Simulation summary

Task: estimate the DFT (PBEsol) result for RuSi2 (space group Fm-3m).
Answer: conventional cell volume 179.4 Å³ and number of formula units Z 4

Q: What does DFT (PBEsol) give for In1 S2 Sb1 (space group P2/m)?
A: The conventional cell volume (8 atoms) is 193.9 Å³.